First-principles data

[r²SCAN] Ir7In in Fm-3m: volume of the conventional unit cell (32 atoms) = 471.5 Å³